Computed values

TmTaB₄ (space group P6/mmm), (101̄3)-oriented surface / r2SCAN / surface energy γ 2.88 J m⁻²
YZnAsO (space group R3̄m), (112̄0)-oriented surface, 9.8 Å thick layer / SOGGA (remark: doubtful: it includes the strain energy of another functional's geometry) / surface energy γ 0.89 J m⁻²
AgGe₂As₃ (space group Cc), (010)-oriented surface / r2SCAN (remark: perhaps lowered by a distortion) / surface energy γ 0.57 J m⁻²
Co₂Be (space group I4/mcm), (321)-oriented surface / PBEsol / surface energy γ 2.99 J m⁻²